Calculated properties

Formula, Symmetry, Theory, Result
BaPd2AgIn4, "R-3m, rhombohedral", DFT-r2SCAN, imaginary part of the interband dielectric function at 0.5 eV 63; imaginary part of the interband dielectric function at 0.75 eV 33; imaginary part of the interband dielectric function at 1 eV 18; imaginary part of the interband dielectric function at 1.25 eV 20; imaginary part of the interband dielectric function at 1.5 eV 17; imaginary part of the interband dielectric function at 2 eV 12
Sr2IrP, "Amm2, orthorhombic", r²SCAN+rVV10, imaginary part of the interband dielectric function at 0.5 eV 25; imaginary part of the interband dielectric function at 0.75 eV 12; imaginary part of the interband dielectric function at 1 eV 8.1; imaginary part of the interband dielectric function at 1.25 eV 8.5; imaginary part of the interband dielectric function at 1.5 eV 9.6; imaginary part of the interband dielectric function at 2 eV 11
Ca2IrZn, "Amm2, orthorhombic", DFT-r2SCAN, imaginary part of the interband dielectric function at 3 eV 9.2; imaginary part of the interband dielectric function at 5 eV 3.9
Sc2Ti2N3, C2/m, DFT-r2SCAN, imaginary part of the interband dielectric function at 0.5 eV 50; imaginary part of the interband dielectric function at 0.75 eV 33; imaginary part of the interband dielectric function at 1 eV 26; imaginary part of the interband dielectric function at 1.25 eV 23; imaginary part of the interband dielectric function at 1.5 eV 15; imaginary part of the interband dielectric function at 2 eV 15
SrLaIn4, "F-43m, cubic", DFT-r2SCAN, imaginary part of the interband dielectric function at 3 eV 15; imaginary part of the interband dielectric function at 5 eV 4.3
ScNb2Pd9, "I4/mmm, tetragonal", DFT-r2SCAN, imaginary part of the interband dielectric function at 3 eV 32; imaginary part of the interband dielectric function at 5 eV 7.6
La2PtSi, P21/m, DFT-r2SCAN, imaginary part of the interband dielectric function at 3 eV 9.7; imaginary part of the interband dielectric function at 5 eV 9.6
Sr2PdIn2, "C2/m, monoclinic", DFT-r2SCAN, imaginary part of the interband dielectric function at 0.5 eV 67; imaginary part of the interband dielectric function at 0.75 eV 41; imaginary part of the interband dielectric function at 1 eV 31; imaginary part of the interband dielectric function at 1.25 eV 21; imaginary part of the interband dielectric function at 1.5 eV 18; imaginary part of the interband dielectric function at 2 eV 13
Sc2RhIn8, "P4/mmm, tetragonal", DFT-r2SCAN, imaginary part of the interband dielectric function at 3 eV 15; imaginary part of the interband dielectric function at 5 eV 7.9
Y3MgIn4Te8, "R-3m, rhombohedral", r²SCAN+rVV10, imaginary part of the interband dielectric function at 0.5 eV 6.2; imaginary part of the interband dielectric function at 0.75 eV 2.1; imaginary part of the interband dielectric function at 1 eV 1.9; imaginary part of the interband dielectric function at 1.25 eV 2.0; imaginary part of the interband dielectric function at 1.5 eV 3.0; imaginary part of the interband dielectric function at 2 eV 3.7
Y2Pd3ZnAl4, "P-4m2, tetragonal", DFT-r2SCAN, imaginary part of the interband dielectric function at 0.5 eV 86; imaginary part of the interband dielectric function at 0.75 eV 49; imaginary part of the interband dielectric function at 1 eV 31; imaginary part of the interband dielectric function at 1.25 eV 22; imaginary part of the interband dielectric function at 1.5 eV 18; imaginary part of the interband dielectric function at 2 eV 8.1
MgNi4Sn6, "I-42m, tetragonal", DFT-r2SCAN, imaginary part of the interband dielectric function at 3 eV 17; imaginary part of the interband dielectric function at 5 eV 8.4
AlP3, "R-3m, rhombohedral", DFT-r2SCAN, imaginary part of the interband dielectric function at 3 eV 22; imaginary part of the interband dielectric function at 5 eV 19
Cs2AgAu, "Amm2, orthorhombic", DFT-r2SCAN, imaginary part of the interband dielectric function at 3 eV 3.7; imaginary part of the interband dielectric function at 5 eV 3.2
TiVCo2, P4/mmm, DFT-r2SCAN, imaginary part of the interband dielectric function at 3 eV 33; imaginary part of the interband dielectric function at 5 eV 9.9
Sc4ZrIr5, P4/mmm, DFT-r2SCAN, imaginary part of the interband dielectric function at 0.5 eV 45; imaginary part of the interband dielectric function at 0.75 eV 49; imaginary part of the interband dielectric function at 1 eV 47; imaginary part of the interband dielectric function at 1.25 eV 36; imaginary part of the interband dielectric function at 1.5 eV 29; imaginary part of the interband dielectric function at 2 eV 14